Computed values

compound	space group	system	method	remark	result
MgZnO2	P3m1	-	r²SCAN	-	V/N 11.8 Å3/atom
IrSn11Sr4O16	#1	-	HSE06	-	calculated band gap 1.87 eV
Ta	P-421m	-	r²SCAN	-	tantalum 5d density of states at the Fermi energy per eV per tantalum atom 0.60
α-V2Zn2O7	-	+1% biaxial strain in the (001) plane	PBEsol	-	strain energy Es 0.788 meV per atom; mean in-plane stress (negative in compression) 0.954 GPa
ZnCo5Sc2B2	#127	-	r²SCAN	-	B 2p electron count per atom (filled states) 2.8; mean energy of the filled boron 2p states measured from the Fermi level -3.89 eV
Ga4Cu3MgCa2	#115	-	r²SCAN	-	mean Bader charge on calcium atoms 1.39 e; mean Bader charge on magnesium atoms 1.48 e; mean Bader charge on copper atoms -0.67 e; mean Bader charge on gallium atoms -0.56 e
CdSnAs2(110) (I-42d) covered by NaBr(110) (Fm-3m), fit 2	-	-	r²SCAN+rVV10 with HSE06 band edges	-	valence band discontinuity ΔEv (positive if higher in NaBr) -2.74 eV; conduction band discontinuity ΔEc (positive if higher in NaBr) 2.40 eV
Y4Na5Si4O16F	#82	p-type transport	HSE06 with spin–orbit coupling	The holes are so heavy that they may hop rather than move in bands, which the calculation assumes	300 K Seebeck coefficient when doped to 1e+18 carriers per cubic centimeter 765 uV/K; 300 K Seebeck coefficient when doped to 1e+19 carriers per cubic centimeter 567 uV/K; 300 K Seebeck coefficient when doped to 1e+20 carriers per cubic centimeter 370 uV/K; 300 K Seebeck coefficient when doped to 1e+21 carriers per cubic centimeter 185 uV/K
NbTaSrBa3O9	#156	-	PBEsol	-	lowest optical-branch frequency at the BZ center (negative for an imaginary mode) -108.6 1/cm; ε∞ (isotropic average) 4.511; mean long-wavelength refractive index 2.124; refractive index difference ne − no -0.092
CrFeN2	#122	-	r²SCAN	-	plasma frequency 2.34 eV; square root of the mean-square Fermi velocity 2.87 ×10⁵ m/s; ρ·λ 28.4 ×10⁻¹⁶ Ω m²; lowest plasma frequency ωp 2.11 eV; highest plasma frequency ωp in any direction 2.44 eV; ρ0λ along the best axis 27.1 ×10⁻¹⁶ Ω m²
TiMgSiO5	#9	-	r²SCAN	-	isochoric specific heat capacity (298 K) 0.756 J/g·K
Al3LaCaO7	#35	-	r²SCAN	-	hull distance 13 meV per atom; crystal binding energy relative to isolated atoms 6.49 eV atom⁻¹; crystal density 3.94 g/cm³